According to r2SCAN, Au3Ba2Zn2 (space group Cmcm, #63) has an electronic density of states at the Fermi level N(E_F) of 0.51 per eV per atom.
At the HSE06 level, O9ScSr3V2 (space group P-3m1, #164) shows a largest absolute integrated magnetization in any V atomic sphere of 0.71 μB.